First-principles data

Formula, Symmetry, Method, Remark, Result
monoclinic Dy2PmTl3S6, "C2/m, No. 12", r²SCAN+rVV10, -, unit-cell volume 627.8 Å³; number of atoms in the cell 24
K5NaP2, Pmmn, r²SCAN+rVV10, -, volume of the unit cell (16 atoms) 511.7 Å³; volume per atom 31.98 Å³
orthorhombic GaAlBaPo4, "I222, No. 23", PET-MAD-S 1.6 (machine-learned potential), -, volume of the unit cell 537.5 Å³; number of atoms in the cell 14
TiMo2TaSe8, Pmm2, GFN1-xTB (tight binding), doubtful: it relaxed to a cell whose proportions differ from the given one's by over 8%, volume of the conventional unit cell (12 atoms) 235.0 Å³